Simulation summary

Within r2SCAN+rVV10, Ni2AsS2 (space group P63/mmc) is found to have a ratio of absorption cross-section to particle volume for a small sphere suspended in water at wavelengths of 400 to 700 nm of 13 μm²/μm³ and a ratio of absorption cross-section to particle volume for a small sphere suspended in water at wavelengths of 700 to 1350 nm of 5.2 μm²/μm³.
orthorhombic Zr6TaIn5 (space group Cmmm) was studied in r2SCAN meta-GGA, where its ratio of absorption cross-section to particle volume for a small sphere suspended in water at wavelengths of 400 to 700 nm equals 13 μm²/μm³ and its ratio of absorption cross-section to particle volume for a small sphere suspended in water at wavelengths of 700 to 1350 nm equals 5.2 μm²/μm³.
Within r2SCAN meta-GGA, hexagonal Hf3Rh2Zn3 (space group P-62m) is found to have a ratio of absorption cross-section to particle volume for a small sphere suspended in water at wavelengths of 400 to 700 nm of 16 μm²/μm³ and a ratio of absorption cross-section to particle volume for a small sphere suspended in water at wavelengths of 700 to 1350 nm of 4.0 μm²/μm³.
Within r2SCAN meta-GGA, HfTa5W6 (space group Immm) is found to have a ratio of absorption cross-section to particle volume for a small sphere suspended in water at wavelengths of 400 to 700 nm of 15 μm²/μm³ and a ratio of absorption cross-section to particle volume for a small sphere suspended in water at wavelengths of 700 to 1350 nm of 4.6 μm²/μm³.
Within r2SCAN meta-GGA, cubic TiSb (space group P2_13) is found to have a ratio of absorption cross-section to particle volume for a small sphere suspended in water at wavelengths of 400 to 700 nm of 12 μm²/μm³ and a ratio of absorption cross-section to particle volume for a small sphere suspended in water at wavelengths of 700 to 1350 nm of 5.0 μm²/μm³.
monoclinic PtGe2 (space group P2_1/c) was studied in r2SCAN meta-GGA, where its ratio of absorption cross-section to particle volume for a small sphere suspended in water at wavelengths of 400 to 700 nm equals 14 μm²/μm³ and its ratio of absorption cross-section to particle volume for a small sphere suspended in water at wavelengths of 700 to 1350 nm equals 5.8 μm²/μm³.
Within r2SCAN+rVV10, rhombohedral CaYbSbI (space group R3m) is found to have a ratio of absorption cross-section to particle volume for a small sphere suspended in water at wavelengths of 400 to 700 nm of 7.5 μm²/μm³ and a ratio of absorption cross-section to particle volume for a small sphere suspended in water at wavelengths of 700 to 1350 nm of 2.7 μm²/μm³.
tetragonal CaRhIn5 (space group P4/mmm) was studied in r2SCAN meta-GGA, where its ratio of absorption cross-section to particle volume for a small sphere suspended in water at wavelengths of 400 to 700 nm equals 15 μm²/μm³ and its ratio of absorption cross-section to particle volume for a small sphere suspended in water at wavelengths of 700 to 1350 nm equals 3.7 μm²/μm³.
rhombohedral Sc3Cu2Ga7 (space group R-3m) was studied in r2SCAN meta-GGA, where its ratio of absorption cross-section to particle volume for a small sphere suspended in water at wavelengths of 400 to 700 nm equals 9.7 μm²/μm³ and its ratio of absorption cross-section to particle volume for a small sphere suspended in water at wavelengths of 700 to 1350 nm equals 3.7 μm²/μm³.
Within r2SCAN meta-GGA, tetragonal La2Ag4InAl3 (space group P-4m2) is found to have a ratio of absorption cross-section to particle volume for a small sphere suspended in water at wavelengths of 400 to 700 nm of 25 μm²/μm³ and a ratio of absorption cross-section to particle volume for a small sphere suspended in water at wavelengths of 700 to 1350 nm of 6.9 μm²/μm³.
orthorhombic Sr3Ni2 (space group Cmmm) was studied in r2SCAN meta-GGA, where its ratio of absorption cross-section to particle volume for a small sphere suspended in water at wavelengths of 400 to 700 nm equals 26 μm²/μm³ and its ratio of absorption cross-section to particle volume for a small sphere suspended in water at wavelengths of 700 to 1350 nm equals 9.2 μm²/μm³.
La3Ag4Ga4 (space group Immm) was studied in r2SCAN meta-GGA, where its ratio of absorption cross-section to particle volume for a small sphere suspended in water at wavelengths of 400 to 700 nm equals 25 μm²/μm³ and its ratio of absorption cross-section to particle volume for a small sphere suspended in water at wavelengths of 700 to 1350 nm equals 7.4 μm²/μm³.
Within r2SCAN meta-GGA, ScMgZrZn (space group P4mm) is found to have a ratio of absorption cross-section to particle volume for a small sphere suspended in water at wavelengths of 400 to 700 nm of 18 μm²/μm³ and a ratio of absorption cross-section to particle volume for a small sphere suspended in water at wavelengths of 700 to 1350 nm of 4.7 μm²/μm³.
La2Ni2Ga (space group C2/c) was studied in r2SCAN meta-GGA, where its ratio of absorption cross-section to particle volume for a small sphere suspended in water at wavelengths of 400 to 700 nm equals 14 μm²/μm³ and its ratio of absorption cross-section to particle volume for a small sphere suspended in water at wavelengths of 700 to 1350 nm equals 4.4 μm²/μm³.
EuCuGa3 (space group I4mm) was studied in r2SCAN meta-GGA, where its ratio of absorption cross-section to particle volume for a small sphere suspended in water at wavelengths of 400 to 700 nm equals 16 μm²/μm³ and its ratio of absorption cross-section to particle volume for a small sphere suspended in water at wavelengths of 700 to 1350 nm equals 5.7 μm²/μm³.
Within r2SCAN meta-GGA, trigonal LiAcIr2Ga2 (space group P-3m1) is found to have a ratio of absorption cross-section to particle volume for a small sphere suspended in water at wavelengths of 400 to 700 nm of 17 μm²/μm³ and a ratio of absorption cross-section to particle volume for a small sphere suspended in water at wavelengths of 700 to 1350 nm of 4.5 μm²/μm³.
Within r2SCAN meta-GGA, Sc6Zn5Ga (space group Cmmm) is found to have a ratio of absorption cross-section to particle volume for a small sphere suspended in water at wavelengths of 400 to 700 nm of 16 μm²/μm³ and a ratio of absorption cross-section to particle volume for a small sphere suspended in water at wavelengths of 700 to 1350 nm of 5.0 μm²/μm³.
Within r2SCAN meta-GGA, hexagonal Hf3Cu2Zn3 (space group P-62m) is found to have a ratio of absorption cross-section to particle volume for a small sphere suspended in water at wavelengths of 400 to 700 nm of 17 μm²/μm³ and a ratio of absorption cross-section to particle volume for a small sphere suspended in water at wavelengths of 700 to 1350 nm of 5.0 μm²/μm³.
Ba2Mg4Ge3Si (space group P-4m2) was studied in r2SCAN meta-GGA, where its ratio of absorption cross-section to particle volume for a small sphere suspended in water at wavelengths of 400 to 700 nm equals 10 μm²/μm³ and its ratio of absorption cross-section to particle volume for a small sphere suspended in water at wavelengths of 700 to 1350 nm equals 10 μm²/μm³.
Within r2SCAN meta-GGA, hexagonal Ca3InO (space group P6_3/mmc) is found to have a ratio of absorption cross-section to particle volume for a small sphere suspended in water at wavelengths of 400 to 700 nm of 27 μm²/μm³ and a ratio of absorption cross-section to particle volume for a small sphere suspended in water at wavelengths of 700 to 1350 nm of 8.3 μm²/μm³.
Within r2SCAN meta-GGA, Y2Cu2Al (space group Immm) is found to have a ratio of absorption cross-section to particle volume for a small sphere suspended in water at wavelengths of 400 to 700 nm of 30 μm²/μm³ and a ratio of absorption cross-section to particle volume for a small sphere suspended in water at wavelengths of 700 to 1350 nm of 4.3 μm²/μm³.
Within r2SCAN+U, cubic CaCu3Co4O12 (space group Im-3) is found to have a ratio of absorption cross-section to particle volume for a small sphere suspended in water at wavelengths of 400 to 700 nm of 8.8 μm²/μm³ and a ratio of absorption cross-section to particle volume for a small sphere suspended in water at wavelengths of 700 to 1350 nm of 2.0 μm²/μm³.
cubic ZrFe4Zn (space group F-43m) was studied in r2SCAN meta-GGA, where its ratio of absorption cross-section to particle volume for a small sphere suspended in water at wavelengths of 400 to 700 nm equals 15 μm²/μm³ and its ratio of absorption cross-section to particle volume for a small sphere suspended in water at wavelengths of 700 to 1350 nm equals 4.4 μm²/μm³.
Within r2SCAN meta-GGA, orthorhombic PdCu4Au3 (space group Pmma) is found to have a ratio of absorption cross-section to particle volume for a small sphere suspended in water at wavelengths of 400 to 700 nm of 24 μm²/μm³ and a ratio of absorption cross-section to particle volume for a small sphere suspended in water at wavelengths of 700 to 1350 nm of 3.7 μm²/μm³.
ZrRh6Ge3P (space group P-6m2) was studied in r2SCAN meta-GGA, where its ratio of absorption cross-section to particle volume for a small sphere suspended in water at wavelengths of 400 to 700 nm equals 12 μm²/μm³ and its ratio of absorption cross-section to particle volume for a small sphere suspended in water at wavelengths of 700 to 1350 nm equals 3.9 μm²/μm³.
Within r2SCAN meta-GGA, SrCu2Sb2 (space group C2/m) is found to have a ratio of absorption cross-section to particle volume for a small sphere suspended in water at wavelengths of 400 to 700 nm of 13 μm²/μm³ and a ratio of absorption cross-section to particle volume for a small sphere suspended in water at wavelengths of 700 to 1350 nm of 3.2 μm²/μm³.
Within r2SCAN meta-GGA, tetragonal Zr4RhBi2 (space group I4/mcm) is found to have a ratio of absorption cross-section to particle volume for a small sphere suspended in water at wavelengths of 400 to 700 nm of 13 μm²/μm³ and a ratio of absorption cross-section to particle volume for a small sphere suspended in water at wavelengths of 700 to 1350 nm of 4.9 μm²/μm³.
tetragonal YNiP2 (space group I-4m2) was studied in r2SCAN meta-GGA, where its ratio of absorption cross-section to particle volume for a small sphere suspended in water at wavelengths of 400 to 700 nm equals 15 μm²/μm³ and its ratio of absorption cross-section to particle volume for a small sphere suspended in water at wavelengths of 700 to 1350 nm equals 8.8 μm²/μm³.
tetragonal Ca2Pt4AuGe3 (space group P-4m2) was studied in r2SCAN meta-GGA, where its ratio of absorption cross-section to particle volume for a small sphere suspended in water at wavelengths of 400 to 700 nm equals 24 μm²/μm³ and its ratio of absorption cross-section to particle volume for a small sphere suspended in water at wavelengths of 700 to 1350 nm equals 6.1 μm²/μm³.
Within r2SCAN meta-GGA, Y5AuZn2 (space group I4/mcm) is found to have a ratio of absorption cross-section to particle volume for a small sphere suspended in water at wavelengths of 400 to 700 nm of 30 μm²/μm³ and a ratio of absorption cross-section to particle volume for a small sphere suspended in water at wavelengths of 700 to 1350 nm of 4.4 μm²/μm³.
Within r2SCAN meta-GGA, orthorhombic SrZnAl2 (space group Cmcm) is found to have a ratio of absorption cross-section to particle volume for a small sphere suspended in water at wavelengths of 400 to 700 nm of 12 μm²/μm³ and a ratio of absorption cross-section to particle volume for a small sphere suspended in water at wavelengths of 700 to 1350 nm of 5.7 μm²/μm³.
SrAg3Sn (space group Cm) was studied in r2SCAN meta-GGA, where its ratio of absorption cross-section to particle volume for a small sphere suspended in water at wavelengths of 400 to 700 nm equals 20 μm²/μm³ and its ratio of absorption cross-section to particle volume for a small sphere suspended in water at wavelengths of 700 to 1350 nm equals 5.2 μm²/μm³.